Calculated properties

C15 GdFe2 in Fd-3m by r2SCAN meta-GGA -> E_coh per atom 4.45 eV per atom, DOS(EF) 0.85 per eV per atom, band value of the electronic specific heat coefficient 5.97 mJ/(mol K²), density 8.88 g/cm³
GaIn4Pt in No. 141 by r2SCAN meta-GGA -> E_coh per atom 3.34 eV per atom, DOS(EF) 0.34 per eV per atom, band value of the electronic specific heat coefficient 4.80 mJ/(mol K²), density 8.70 g/cm³, heat of formation with spin-orbit effects included -0.312 eV per atom
U2ThCs3Te6 in No. 12 by r2SCAN+rVV10 -> E_coh per atom 4.29 eV per atom, DOS(EF) 0.34 per eV per atom, band value of the electronic specific heat coefficient 9.5 mJ/(mol K²), density 6.42 g/cm³, heat of formation with spin-orbit effects included -1.289 eV per atom
InFeMn7Nb3 in No. 156 by r2SCAN meta-GGA -> E_coh per atom 4.09 eV per atom, DOS(EF) 0.79 per eV per atom, band value of the electronic specific heat coefficient 22.3 mJ/(mol K²), density 8.00 g/cm³
Ti6MnIn2 in P-62m by r2SCAN meta-GGA -> E_coh per atom 4.16 eV per atom, DOS(EF) 0.34 per eV per atom, band value of the electronic specific heat coefficient 7.11 mJ/(mol K²), density 5.87 g/cm³
CoRa3N3 in No. 176 by r2SCAN meta-GGA -> E_coh per atom 3.80 eV per atom, DOS(EF) 0.59 per eV per atom, band value of the electronic specific heat coefficient 9.66 mJ/(mol K²), density 7.40 g/cm³, heat of formation with spin-orbit effects included -0.454 eV per atom
Zr2NpK3Te6 in No. 2 by r2SCAN+rVV10 -> E_coh per atom 4.13 eV per atom, DOS(EF) 0.30 per eV per atom, band value of the electronic specific heat coefficient 8.4 mJ/(mol K²), density 5.46 g/cm³, heat of formation with spin-orbit effects included -1.219 eV per atom
Bi3Te2S in P-3m1 by r2SCAN+rVV10 -> E_coh per atom 2.90 eV per atom, DOS(EF) 0.03 per eV per atom, band value of the electronic specific heat coefficient 0.48 mJ/(mol K²), density 7.80 g/cm³, heat of formation with spin-orbit effects included -0.212 eV per atom; vs observed: density = 8.13 g/cm³ (sulphotsumoite, calculated from cell, X-ray)
AlWV in No. 63 by r2SCAN meta-GGA -> E_coh per atom 5.56 eV per atom, DOS(EF) 0.37 per eV per atom, band value of the electronic specific heat coefficient 2.58 mJ/(mol K²), density 9.99 g/cm³, heat of formation with spin-orbit effects included -0.137 eV per atom
AlGaMn4C2 in No. 187 by r2SCAN meta-GGA -> E_coh per atom 4.51 eV per atom, DOS(EF) 0.36 per eV per atom, band value of the electronic specific heat coefficient 6.72 mJ/(mol K²), density 6.26 g/cm³
YbCmSe3 in No. 63 by r2SCAN+rVV10 -> E_coh per atom 4.87 eV per atom, DOS(EF) 0.62 per eV per atom, band value of the electronic specific heat coefficient 1.76 ×10⁻⁴ k_B/K per atom, density 8.51 g/cm³, total magnetic moment 6.14 μB per formula unit, heat of formation with spin-orbit effects included -1.976 eV per atom
In in R-3m by r2SCAN meta-GGA -> E_coh per atom 2.39 eV per atom, DOS(EF) 0.46 per eV per atom, band value of the electronic specific heat coefficient 1.08 mJ/(mol K²), density 7.24 g/cm³; vs observed: In (I4/mmm): Sommerfeld coefficient = 1.66 mJ/(mol K²), density = 7.2 g/cm³; In (tetragonal, I4/mmm): cohesive energy = 2.52 eV per atom
Mn9Nb2Zr in No. 166 by r2SCAN meta-GGA -> E_coh per atom 3.98 eV per atom, DOS(EF) 0.61 per eV per atom, band value of the electronic specific heat coefficient 17.2 mJ/(mol K²), density 7.14 g/cm³
In8Sn in I4/mmm by r2SCAN meta-GGA -> E_coh per atom 2.48 eV per atom, DOS(EF) 0.38 per eV per atom, band value of the electronic specific heat coefficient 8.01 mJ/(mol K²), density 7.25 g/cm³, heat of formation with spin-orbit effects included 0.020 eV per atom
Ga3Pd2NiHf3 in No. 174 by r2SCAN meta-GGA -> E_coh per atom 5.22 eV per atom, DOS(EF) 0.20 per eV per atom, band value of the electronic specific heat coefficient 4.32 mJ/(mol K²), density 11.42 g/cm³, heat of formation with spin-orbit effects included -0.724 eV per atom
IrNi3La2As4 in No. 115 by r2SCAN meta-GGA -> E_coh per atom 4.93 eV per atom, DOS(EF) 0.35 per eV per atom, band value of the electronic specific heat coefficient 8.2 mJ/(mol K²), density 8.98 g/cm³, heat of formation with spin-orbit effects included -0.889 eV per atom
SnIn9Ca2 in No. 123 by r2SCAN meta-GGA -> E_coh per atom 2.66 eV per atom, DOS(EF) 0.41 per eV per atom, band value of the electronic specific heat coefficient 11.6 mJ/(mol K²), density 6.52 g/cm³, heat of formation with spin-orbit effects included -0.242 eV per atom
InYb2 in No. 62 by r2SCAN meta-GGA -> E_coh per atom 2.64 eV per atom, DOS(EF) 1.49 per eV per atom, band value of the electronic specific heat coefficient 10.56 mJ/(mol K²), density 8.77 g/cm³, heat of formation with spin-orbit effects included -0.503 eV per atom
Zn8VZr3 in No. 160 by r2SCAN meta-GGA -> E_coh per atom 3.11 eV per atom, DOS(EF) 0.35 per eV per atom, band value of the electronic specific heat coefficient 9.8 mJ/(mol K²), density 7.36 g/cm³
cerium monosilicide (CeSi) in No. 62 by r2SCAN meta-GGA -> E_coh per atom 5.06 eV per atom, DOS(EF) 1.15 per eV per atom, band value of the electronic specific heat coefficient 5.42 mJ/(mol K²), density 5.71 g/cm³; vs observed: Sommerfeld coefficient = 22 mJ/(mol K²) (FeB type, low-temperature value, magnetically ordered state), density = 5.694 g/cm³ (X-ray)
Al3Rh2V in No. 123 by r2SCAN meta-GGA -> E_coh per atom 5.23 eV per atom, DOS(EF) 0.50 per eV per atom, band value of the electronic specific heat coefficient 7.08 mJ/(mol K²), density 6.82 g/cm³
Cm4Rh3Cu in No. 25 by r2SCAN meta-GGA -> E_coh per atom 5.05 eV per atom, DOS(EF) 0.58 per eV per atom, band value of the electronic specific heat coefficient 1.64 ×10⁻⁴ k_B/K per atom, density 12.95 g/cm³, total magnetic moment 0.00 μB per formula unit, heat of formation with spin-orbit effects included -0.651 eV per atom
ZnIn14Sn in P4/mmm by r2SCAN meta-GGA -> E_coh per atom 2.35 eV per atom, DOS(EF) 0.43 per eV per atom, band value of the electronic specific heat coefficient 16.3 mJ/(mol K²), density 7.23 g/cm³, heat of formation with spin-orbit effects included 0.045 eV per atom
Pu2C3-type cerium sesquicarbide (Ce2C3) by r2SCAN meta-GGA -> E_coh per atom 6.53 eV per atom, DOS(EF) 0.70 per eV per atom, band value of the electronic specific heat coefficient 8.25 mJ/(mol K²), density 7.08 g/cm³; vs observed: density = 6.9 g/cm³ (cubic, 298 K)